Calculated properties

[r²SCAN+U] tetragonal Ba2FeSnO6 (P4/mmm, tetragonal) (remark: metallic, and in good metals electrons carry most of the heat): Pugh's ductility index (B/G) = 1.58, vl = 6.44 km s⁻¹, transverse wave speed cT = 3.78 km s⁻¹, vm = 4.19 km s⁻¹, Debye characteristic temperature = 526 K, κ_min = 1.4 W m⁻¹ K⁻¹
[r²SCAN+U] monoclinic CaVMoO6 (Cc, monoclinic): electron m* (∥ a) = 4.5 mₑ, effective electron mass in the b direction = 11 mₑ
[hybrid DFT (HSE06)] monoclinic Mg2Cd2Hg2TeS5 (C2, monoclinic), +3% strain along [010], no Poisson relaxation: average nearest-neighbor distance ⟨dNN⟩ = 2.556 Å, distance from cadmium to the closest atom in its first coordination shell = 2.555 Å, maximum distance from Cd to its first-shell neighbors = 2.602 Å
[MS-PBEl] W2N3 (P63/mmc), +3.6% uniaxial strain along [0001]: electronic DOS in a window of about ±0.2 eV centered on the Fermi energy = 0.372 states/eV per atom
[r²SCAN+rVV10] monoclinic C8H8BrNO2 (P2_1, monoclinic): magnitude of the Br quadrupole coupling constant = 554 MHz, highest Br NQR frequency = 277 MHz
[r²SCAN with HSE06 band edges] Sr6Y2Ga4O15 (C2), Y on Sr's site, site 2b at 0 0.94 0.5, in the growth that favours it most (remark: further charges may be stable): formation energy ΔEf with the Fermi level at the center of the bandgap = -0.37 eV
[BEEF-vdW] orthorhombic Sr2La2CuAgO8 (Amm2, orthorhombic): electronic DOS in a window of about ±0.4 eV centered on the Fermi energy = 0.241 states/eV per atom
[DFT (r2SCAN)] orthorhombic Sc2ZnSb (Amm2, orthorhombic): average volume per atom = 22 Å³ per atom
[r²SCAN+rVV10 with HSE06 band edges] Ag2Al2TeSe3 (C2), N on Se's site, site 2b at 0 0.74 0.5, in the growth that favours it most: formation energy ΔEf with the Fermi level at the center of the bandgap = 2.21 eV
[hybrid DFT (HSE06)] rhombohedral Sc2Se3 (R-3m, rhombohedral): computed Eg (monolayer) = 2.29 eV
[r²SCAN + spin-orbit coupling] monoclinic Ca2Ag3TaO6 (C2/m, monoclinic), CB electrons: max. power factor/τ (Seebeck magnitude ≥ 100 μV/K, T = 900 K) = 22 ×10¹⁰ W/(m K² s)
[r²SCAN+U+rVV10] triclinic C10H22MnN4O16P4 (P-1, triclinic): width of the fully spin-polarized energy window below the VBM = 1.14 eV, onset of opposite-spin states above the bottom of the conduction band = 0.00 eV
[HSE06 + spin-orbit coupling] orthorhombic BaCaMgBi2 (Cmc2_1, orthorhombic), holes in the valence band: Seebeck coefficient α for a doping density of 1e+19/cm³ at 600 K = 151 μV K⁻¹, Seebeck coefficient α for a doping density of 1e+20/cm³ at 600 K = 89 μV K⁻¹
[r²SCAN+rVV10] cubic Cr (100)/tetragonal MnO2 (100) stack (remark: this method failed a lab check: work of separation): interface separation energy = 3.84 J m-2
[r²SCAN+rVV10 with HSE06 band edges] cubic Cr (100)/tetragonal Ba2CaWO6 (001) interface (remark: this method failed a lab check: a barrier's change between two metals on one substrate): n-type barrier height = 1.71 eV, p-type barrier height = 2.54 eV
[DFT (r2SCAN)] orthorhombic Sr2ScGeS5 (Cmc2_1, orthorhombic): magnitude of the Ge quadrupole coupling constant = 39.2 MHz, highest Ge NQR frequency = 6.19 MHz
[DFT (r2SCAN)] monoclinic MnFeOTe (P2_1/m, monoclinic), calculated at 300 K: median group velocity vg of the heat carriers in the most thermally resistive direction = 1.1 km s⁻¹, τ_median of heat carriers along the axis of smallest κ = 21 ps
[DFT (r2SCAN)] tetragonal La2CoPdN (P4/mmm, tetragonal): Vzz at the La nucleus = -25.9 ×10²¹ V/m², La quadrupolar asymmetry parameter ηQ = 0.12, magnitude of the La quadrupole coupling constant = 129 MHz, highest La NQR frequency = 27.6 MHz, Vzz at the Co nucleus = -8.41 ×10²¹ V/m², Co quadrupolar asymmetry parameter ηQ = 0.16
[r²SCAN+rVV10] monoclinic Ba3SrNi (Cc, monoclinic): C11 = 23.6 GPa, C12 = 2.8 GPa, C13 = 8.0 GPa, C22 = 23.4 GPa, C23 = 7.5 GPa, C33 = 17.9 GPa
[rSCAN] FeCoPI, nanosheet, biaxially strained in plane by +3% (remark: doubtful): work function = 3.2 eV
[DFT (r2SCAN)] Mn2As (P4/nmm), (001) surface, ending in Mn over As: mean in-plane tensile surface stress = 1.4 N/m
[DFT (r2SCAN)] orthorhombic Ti4GaC2 (Cmcm, orthorhombic): average volume per atom = 13 Å³ per atom
[DFT (r2SCAN)] ilmenite-type CaSnO3, sheared by +1.5% between the [0001] and [1-100] axes: electron effective mass = 0.38 mₑ
[r²SCAN with HSE06 band edges] monoclinic AgAlSeS (Cc, monoclinic), F on the S site: emission linewidth at 300 K for hole capture by the -1 charge state = 0.38 eV